Computed values

Q: What does DFT (PBE) give for Ca2 O6 Pd3 Sr1 in Cmmm?
A: The unit-cell volume is 325.2 Å³ and the number of formula units Z is 2.

Task: estimate the optPBE-vdW result for Ba3Ti2S7 in I4/mmm.
Answer: cell volume (Z = 2) 589.9 Å³ and volume per atom 24.58 Å³

Q: What does r2SCAN meta-GGA give for Cl4 Mg1 Zn1 in P21/c?
A: The unit cell volume is 571.2 Å³ and the number of atoms in the cell is 24.

Q: What does r2SCAN+rVV10 give for Nb6FeSn2 in P-62m?
A: The unit cell volume is 162.3 Å³ and the number of atoms in the cell is 9.

Task: estimate the PET-OMat-S (machine-learned potential) result for Au1 C2 Li1 in P-6m2.
Answer: unit-cell volume (Z = 1) 67.67 Å³ and volume per atom 16.92 Å³

Q: What does r2SCAN+rVV10 give for Br4 Cd1 Cs1 Rb1 in P21/m?
A: The cell volume (Z = 2) is 524.6 Å³.

Task: estimate the r2SCAN meta-GGA result for Ag1 Sc1 Zn4 in P6/mmm.
Answer: conventional cell volume (6 atoms) 96.30 Å³ and volume per atom 16.05 Å³

Q: What does PBEsol+D3 give for wurtzite AlAs in P63mc?
A: The unit-cell volume (Z = 2) is 91.77 Å³.

Q: What does PET-MAD-S 1.6 (machine-learned potential) give for Cl12 Ga1 K4 Ta1 in R-3m?
A: The volume of the unit cell (hexagonal axes) is 1494 Å³ and the number of formula units Z is 3.

Task: estimate the r2SCAN+rVV10 result for Bi1 S1 Se1 Tl1 in R3m.
Answer: unit cell volume (hexagonal axes) 337.2 Å³ and number of atoms in the cell 12

Task: estimate the vdW-DF-cx result for Cl6 Pb2 Ra1 in P321.
Answer: volume of the conventional unit cell (9 atoms) 254.0 Å³

Q: What does r2SCAN+U give for F6 In1 Na1 Ni1 in P321?
A: The unit-cell volume (Z = 3) is 353.2 Å³.

Q: What does PET-MAD-S 1.6 (machine-learned potential) give for Hg2STe in I-42d?
A: The unit cell volume is 487.5 Å³ and the number of formula units Z is 4.

Q: What does DFT (PBEsol) give for Ti2ZnN MAX phase?
A: The unit-cell volume is 102.0 Å³, the number of atoms in the cell is 8 and the volume per atom is 12.75 Å³.

Task: estimate the DFT (PBEsol) result for Pb1 Pd1 Se1 in Pca21.
Answer: cell volume V 260.7 Å³ and number of formula units Z 4

Task: estimate the r2SCAN meta-GGA result for C1 N1 Ru1 Ti3 in Amm2.
Answer: volume of the unit cell (12 atoms) 147.0 Å³

Q: What does DFT (PBE) give for InGaP2 in Cm?
A: The volume of the conventional unit cell is 754.0 Å³ and the number of formula units Z is 8.

Q: What does HSE06 hybrid DFT give for sodium trifluoromanganate in Pnma?
A: The volume of the unit cell (Z = 4) is 256.8 Å³.

Task: estimate the r2SCAN-L result for Ba1 Ca1 Cu2 P2 in P-3m1.
Answer: conventional cell volume 123.7 Å³ and number of formula units Z 1

Q: What does rev-vdW-DF2 give for 2H-molybdenum(IV) telluride in P63/mmc?
A: The cell volume is 152.1 Å³ and the number of atoms in the cell is 6.

Q: What does SevenNet-l3i5+D3(BJ) (machine-learned potential) give for Nb1 O5 Ta1 in Pmm2?
A: The unit cell volume (14 atoms) is 177.7 Å³ and the volume per atom is 12.69 Å³.

Q: What does SevenNet-l3i5 (machine-learned potential) give for Al1 As3 Sb2 in P3m1?
A: The unit cell volume is 193.5 Å³ and the number of formula units Z is 1.

Task: estimate the r2SCAN meta-GGA result for O4 Pb1 Zr1 in Pnc2.
Answer: volume of the unit cell 156.4 Å³ and number of formula units Z 2

Q: What does r2SCAN meta-GGA give for In2 Li1 O6 Sb1 in Pmn21?
A: The volume of the conventional unit cell is 244.2 Å³ and the number of formula units Z is 2.